First-principles data

Q: What does r²SCAN give for TaNi3 in Pmmn?
A: The heat capacity at constant volume (50 K) is 19.2 J/(mol K), the heat capacity at constant volume (100 K) is 56.4 J/(mol K), the heat capacity at constant volume (200 K) is 85.2 J/(mol K), the heat capacity at constant volume (298 K) is 92.8 J/(mol K), the heat capacity at constant volume (600 K) is 98.0 J/(mol K) and the heat capacity at constant volume (1000 K) is 99.2 J/(mol K).

Q: What does PBEsol+DMFT give for the titanium molybdenum silicide Ti4MoSi3 in #65?
A: The electronic heat capacity coefficient is 21.592 mJ/(mol K²).

Task: estimate the r²SCAN result for the cadmium tin antimonide CdSnSb2 in #122.
Answer: min. optical phonon freq. at Γ (imag. as negative) 35.07 cm^-1, mean coefficient of linear thermal expansion at T = 300 K 5.368 ppm/K, heat-capacity-weighted average of the mode Grüneisen parameters at 300 K 0.601, isobaric heat capacity at 300 K 97.08 J/(mol K) and entropy at 298.15 K 179.36 J/(mol K)

Q: What does PBEsol+DMFT give for Ti2F3Br3 in #38?
A: The electronic heat capacity coefficient is 20.920 mJ/(mol K²).

Task: estimate the PBEsol+DMFT result for B2 TiAu in #221 (pressure: 2.5 GPa).
Answer: electronic heat capacity coefficient 13.420 mJ/(mol K²)

Task: estimate the r²SCAN+rVV10 result for BaCa3Se4 in P4/mmm.
Answer: heat capacity at constant volume (50 K) 77.6 J/(mol K), heat capacity at constant volume (100 K) 148.0 J/(mol K), heat capacity at constant volume (200 K) 184.0 J/(mol K), heat capacity at constant volume (298 K) 192.0 J/(mol K), heat capacity at constant volume (600 K) 197.6 J/(mol K) and heat capacity at constant volume (1000 K) 199.2 J/(mol K)

Task: estimate the r²SCAN result for La5In3O in I4/mcm.
Answer: convex hull distance ΔE_hull 12 meV atom⁻¹, atomization energy per atom 4.47 eV atom⁻¹, D(EF) 0.50 per eV per atom, γ_bare 10.71 mJ/(mol K²) and theoretical density 6.31 g cm⁻³

Task: estimate the r²SCAN result for Sr4PtAg in C2/c.
Answer: convex hull distance ΔE_hull 62 meV atom⁻¹, atomization energy per atom 3.04 eV atom⁻¹, D(EF) 0.61 per eV per atom, γ_bare 8.64 mJ/(mol K²), theoretical density 4.63 g cm⁻³ and formation energy per atom including spin-orbit coupling -0.391 eV atom⁻¹

Task: estimate the r²SCAN result for ScGeSe in P4/nmm.
Answer: convex hull distance ΔE_hull 140 meV atom⁻¹, atomization energy per atom 4.65 eV atom⁻¹, D(EF) 0.35 per eV per atom, γ_bare 2.49 mJ/(mol K²) and theoretical density 5.55 g cm⁻³

Q: What does PET-MAD, harmonic, at constant volume, on a structure that the potential relaxed and DFT didn't give for the yttrium rhodium germanide Y3Rh2Ge in #63?
A: The harmonic heat capacity at 298 K by a learned potential is 144.6 J/(mol K).

Q: What does r²SCAN give for Ca8Au2Sn in C2/m?
A: The convex hull distance ΔE_hull is 73 meV atom⁻¹, the atomization energy per atom is 2.93 eV atom⁻¹, the D(EF) is 0.51 per eV per atom, the γ_bare is 13.2 mJ/(mol K²), the theoretical density is 3.94 g cm⁻³ and the formation energy per atom including spin-orbit coupling is -0.513 eV atom⁻¹.

Task: estimate the PBEsol+DMFT result for Co4SiGe in Pmn21.
Answer: electronic heat capacity coefficient 33.708 mJ/(mol K²)

Task: estimate the r²SCAN result for intermetallic Mg2Pd2InGa in #26.
Answer: convex hull distance ΔE_hull 51 meV atom⁻¹, atomization energy per atom 3.33 eV atom⁻¹, D(EF) 0.33 per eV per atom, γ_bare 4.68 mJ/(mol K²) and theoretical density 6.98 g cm⁻³

Q: What does r²SCAN+rVV10 give for intermetallic Sr2RhCu in #160?
A: The convex hull distance ΔE_hull is 0.0 meV atom⁻¹, the atomization energy per atom is 3.64 eV atom⁻¹, the D(EF) is 0.59 per eV per atom, the γ_bare is 5.56 mJ/(mol K²) and the theoretical density is 4.64 g cm⁻³.

Task: estimate the r²SCAN result for Ba2Sr6Ca3 in R-3m.
Answer: atomization energy per atom 1.90 eV atom⁻¹, D(EF) 0.77 per eV per atom, γ_bare 20.1 mJ/(mol K²) and theoretical density 2.54 g cm⁻³

Task: estimate the PET-OMAD-S (machine-learned potential) result for intermetallic PtAl4 in #139.
Answer: min. optical phonon freq. at Γ (imag. as negative) 75.63 cm^-1, mean coefficient of linear thermal expansion at T = 300 K 19.61 ppm/K, linear thermal expansivity normal to the c-axis at 300 K 16.24 ppm/K, αc at 300 K 26.35 ppm/K, heat-capacity-weighted average of the mode Grüneisen parameters at 300 K 2.396 and isobaric heat capacity at 300 K 119.45 J/(mol K)

Task: estimate the PBEsol+DMFT result for MoCrAs2P2 in #8.
Answer: electronic heat capacity coefficient 6.204 mJ/(mol K²)

Task: estimate the PBEsol+DMFT result for intermetallic RhPt2Zn in #119.
Answer: electronic heat capacity coefficient 15.668 mJ/(mol K²)

Task: estimate the r²SCAN result for intermetallic Zr4AgZn in #123.
Answer: convex hull distance ΔE_hull 5 meV atom⁻¹, atomization energy per atom 4.67 eV atom⁻¹, D(EF) 0.81 per eV per atom, γ_bare 11.46 mJ/(mol K²) and theoretical density 7.15 g cm⁻³

Task: estimate the r²SCAN result for intermetallic Y4Pd12Cu in #229.
Answer: convex hull distance ΔE_hull 29 meV atom⁻¹, atomization energy per atom 4.89 eV atom⁻¹, D(EF) 0.27 per eV per atom, γ_bare 10.7 mJ/(mol K²) and theoretical density 9.59 g cm⁻³

Task: estimate the r²SCAN result for intermetallic V4W5Mo2 in #12.
Answer: convex hull distance ΔE_hull 10 meV atom⁻¹, atomization energy per atom 6.44 eV atom⁻¹, D(EF) 0.51 per eV per atom, γ_bare 13.3 mJ/(mol K²), theoretical density 13.35 g cm⁻³ and formation energy per atom including spin-orbit coupling -0.088 eV atom⁻¹

Task: estimate the PBEsol+DMFT result for intermetallic Fe3Sn2 in #166 (pressure: 4.5 GPa).
Answer: electronic heat capacity coefficient 105.85 mJ/(mol K²)

Task: estimate the PBEsol+DMFT result for Ta2NbW13 in Amm2.
Answer: electronic heat capacity coefficient 13.18 mJ/(mol K²)

Task: estimate the r²SCAN+rVV10, harmonic, at constant volume result for Cs4Te3Se in #10.
Answer: harmonic heat capacity at 298 K by r2SCAN 196.8 J/(mol K)

Task: estimate the r²SCAN+rVV10 result for the barium silver oxide Ba8AgO2 in #15.
Answer: convex hull distance ΔE_hull 27 meV atom⁻¹, atomization energy per atom 3.47 eV atom⁻¹, D(EF) 0.79 per eV per atom, γ_bare 20.6 mJ/(mol K²) and theoretical density 3.67 g cm⁻³

Q: What does r²SCAN give for the copper hydride CuH in #186?
A: The heat capacity at constant volume (50 K) is 14.2 J/(mol K), the heat capacity at constant volume (100 K) is 20.8 J/(mol K), the heat capacity at constant volume (200 K) is 24.4 J/(mol K), the heat capacity at constant volume (298 K) is 28.0 J/(mol K), the heat capacity at constant volume (600 K) is 39.2 J/(mol K) and the heat capacity at constant volume (1000 K) is 45.2 J/(mol K).

Task: estimate the r²SCAN+rVV10 result for antifluorite K2IrCl6.
Answer: convex hull distance ΔE_hull 0.0 meV atom⁻¹, atomization energy per atom 3.41 eV atom⁻¹, D(EF) 0.56 per eV per atom, γ_bare 11.88 mJ/(mol K²), theoretical density 3.63 g cm⁻³ and formation energy per atom including spin-orbit coupling -1.504 eV atom⁻¹
Experiment gives K2IrCl6 (Fm-3m) a formation enthalpy of -286 kcal/mol (single crystal).

Q: What does r²SCAN give for intermetallic Sc2Ag4In in #166?
A: The convex hull distance ΔE_hull is 77 meV atom⁻¹, the atomization energy per atom is 3.37 eV atom⁻¹, the D(EF) is 0.45 per eV per atom, the γ_bare is 7.42 mJ/(mol K²) and the theoretical density is 7.84 g cm⁻³.

Q: What does r²SCAN give for Ba2PtAu in P21/m?
A: The convex hull distance ΔE_hull is 6 meV atom⁻¹, the atomization energy per atom is 4.13 eV atom⁻¹, the D(EF) is 0.55 per eV per atom, the γ_bare is 5.24 mJ/(mol K²), the theoretical density is 8.78 g cm⁻³ and the formation energy per atom including spin-orbit coupling is -0.794 eV atom⁻¹.

Q: What does r²SCAN, harmonic give for the nickel zinc germanide Ni5Zn2Ge in #139?
A: The r2SCAN ratio of the top to the bottom of the first phonon gap (1 if gapless) is 1, the phonon zero-point energy computed with the r2SCAN functional is 33.8 meV atom⁻¹ and the r²SCAN-calculated S_vib at 298 K is 245.6 J/(mol K).

Task: estimate the r²SCAN result for D023 MnPd3 in #139.
Answer: heat capacity at constant volume (50 K) 31.2 J/(mol K), heat capacity at constant volume (100 K) 69.2 J/(mol K), heat capacity at constant volume (200 K) 90.4 J/(mol K), heat capacity at constant volume (298 K) 95.2 J/(mol K), heat capacity at constant volume (600 K) 98.8 J/(mol K) and heat capacity at constant volume (1000 K) 99.2 J/(mol K)

Q: What does PBEsol+DMFT give for the (001) face of intermetallic Ta2Ru in #139 (t_film = 4.8 Å)?
A: The electronic heat capacity coefficient is 7.125 mJ/(mol K²).